DFT results

La5AuS8 [I-4] | PBEsol | unit cell volume (28 atoms): 631.5 Å³
Ba2P [Fm-3m] | rSCAN | unit cell volume: 458.8 Å³ | number of formula units Z: 4
CaZn3Se4 [P-43m] | PET-MAD-S 1.6 (machine-learned potential) | unit cell volume (8 atoms): 205.0 Å³
LiSc2In [Fm-3m] | r2SCAN | unit cell volume (16 atoms): 345.8 Å³